## C14H19BO4 (space group P21)
r2SCAN+rVV10 shifted to the HSE06 gap results
refractive index extrapolated to infinite wavelength: 1.65
electronic part of the relative permittivity (εel): 2.73
n at 589 nm: 1.68
long-wavelength refractive-index anisotropy: 0.142
birefringence at a wavelength of 589 nm: 0.157
reciprocal dispersive power: 31

## RbAgLa2Br8 (space group P2/m)
r2SCAN+rVV10 shifted to the HSE06 gap results
refractive index extrapolated to infinite wavelength: 1.84
electronic part of the relative permittivity (εel): 3.39
n at 589 nm: 1.89
long-wavelength refractive-index anisotropy: 0.100
birefringence at a wavelength of 589 nm: 0.115
reciprocal dispersive power: 25

## BaPaNbO6 (space group P-31c)
r2SCAN shifted to the HSE06 gap results
refractive index extrapolated to infinite wavelength: 1.96
electronic part of the relative permittivity (εel): 3.85
n at 589 nm: 2.01
long-wavelength refractive-index anisotropy: 0.153
birefringence at a wavelength of 589 nm: 0.169
reciprocal dispersive power: 30

## BiVO4 (space group Cmcm)
r2SCAN shifted to the HSE06 gap results
refractive index extrapolated to infinite wavelength: 2.18
electronic part of the relative permittivity (εel): 4.74
n at 589 nm: 2.27
long-wavelength refractive-index anisotropy: 0.078
birefringence at a wavelength of 589 nm: 0.084
reciprocal dispersive power: 16
expt.: BiVO4 (phase not stated): refractive index 2.45 (single crystal, at 670 nm, mean refractive index)

## InAlCrF6 (space group C2)
r2SCAN+U shifted to the HSE06 gap results
refractive index extrapolated to infinite wavelength: 1.54
electronic part of the relative permittivity (εel): 2.38
n at 589 nm: 1.56
long-wavelength refractive-index anisotropy: 0.020
birefringence at a wavelength of 589 nm: 0.023
reciprocal dispersive power: 34

## rhombohedral NaAg₂ScBr₆ (space group R3)
r2SCAN+rVV10 shifted to the HSE06 gap results
refractive index extrapolated to infinite wavelength: 1.98
electronic part of the relative permittivity (εel): 3.92
n at 589 nm: 2.05
long-wavelength refractive-index anisotropy: 0.009
birefringence at a wavelength of 589 nm: 0.009
reciprocal dispersive power: 19

## KCaSbI6 (space group P312)
r2SCAN shifted to the HSE06 gap + SOC results
refractive index extrapolated to infinite wavelength: 2.20
electronic part of the relative permittivity (εel): 4.86
n at 589 nm: 2.43
long-wavelength refractive-index anisotropy: 0.026
birefringence at a wavelength of 589 nm: 0.050
reciprocal dispersive power: 5.3

## monoclinic Y₂Zr₂O₇ (space group C2/m)
r2SCAN shifted to the HSE06 gap results
refractive index extrapolated to infinite wavelength: 1.84
electronic part of the relative permittivity (εel): 3.40
n at 589 nm: 1.87
long-wavelength refractive-index anisotropy: 0.033
birefringence at a wavelength of 589 nm: 0.035
reciprocal dispersive power: 43

## monoclinic CsK(H₆TeO₆)(SO₄) (space group P2₁/c)
r2SCAN shifted to the HSE06 gap results
refractive index extrapolated to infinite wavelength: 1.57
electronic part of the relative permittivity (εel): 2.47
n at 589 nm: 1.58
long-wavelength refractive-index anisotropy: 0.011
birefringence at a wavelength of 589 nm: 0.011
reciprocal dispersive power: 68

## orthorhombic CsDyMgTe₃ (space group Cmcm)
r2SCAN+rVV10 shifted to the HSE06 gap results
refractive index extrapolated to infinite wavelength: 2.42
electronic part of the relative permittivity (εel): 5.84
n at 589 nm: 2.65
long-wavelength refractive-index anisotropy: 0.128
birefringence at a wavelength of 589 nm: 0.254
direct optical absorption onset E_onset at 1 μm⁻¹: 2.48 eV

## BaUON2 (space group P4/mmm)
r2SCAN shifted to the HSE06 gap results
refractive index extrapolated to infinite wavelength: 2.85
electronic part of the relative permittivity (εel): 8.11
n at 589 nm: 3.11
long-wavelength refractive-index anisotropy: 0.652
birefringence at a wavelength of 589 nm: 0.792
direct optical absorption onset E_onset at 1 μm⁻¹: 1.72 eV

## orthorhombic Er₂ZrS₅ (space group Pnma)
r2SCAN shifted to the HSE06 gap results
refractive index extrapolated to infinite wavelength: 2.81
electronic part of the relative permittivity (εel): 7.91
n at 589 nm: 3.06
long-wavelength refractive-index anisotropy: 0.065
birefringence at a wavelength of 589 nm: 0.095
direct optical absorption onset E_onset at 1 μm⁻¹: 2.52 eV

## monoclinic Cs₃AuHF (space group P2₁/m)
r2SCAN+rVV10 shifted to the HSE06 gap results
refractive index extrapolated to infinite wavelength: 1.85
electronic part of the relative permittivity (εel): 3.43
n at 589 nm: 1.95
long-wavelength refractive-index anisotropy: 0.047
birefringence at a wavelength of 589 nm: 0.073
reciprocal dispersive power: 11

## CsYPuI6 (space group P312)
r2SCAN+rVV10 shifted to the HSE06 gap results
refractive index extrapolated to infinite wavelength: 2.01
electronic part of the relative permittivity (εel): 4.06
n at 589 nm: 2.33
long-wavelength refractive-index anisotropy: 0.196
birefringence at a wavelength of 589 nm: 0.540
direct optical absorption onset E_onset at 1 μm⁻¹: 1.50 eV

## cubic ErPtSb (space group F4̄3m)
r2SCAN shifted to the HSE06 gap results
remark: 4f levels left out
refractive index extrapolated to infinite wavelength: 4.04
electronic part of the relative permittivity (εel): 16.3
n at 589 nm: 4.72
direct optical absorption onset E_onset at 1 μm⁻¹: 0.71 eV
calculated E_onset − Eg: 0.05 eV
direct optical absorption onset E_onset at 10 μm⁻¹: 1.50 eV

## Na2Ag2HgCl6 (space group C2/m)
r2SCAN+rVV10 shifted to the HSE06 gap results
refractive index extrapolated to infinite wavelength: 1.92
electronic part of the relative permittivity (εel): 3.70
n at 589 nm: 1.99
long-wavelength refractive-index anisotropy: 0.054
birefringence at a wavelength of 589 nm: 0.094
reciprocal dispersive power: 16